{"compound": "Ga2AlAu3O6", "space_group": "C2/m, No. 12", "system": "keeping the Ag3AlGa2O6 lattice", "method": "MACE-MPA-0 (machine-learned potential)", "lowest optical phonon at the zone centre (negative if imaginary) [cm⁻¹]": 77.60}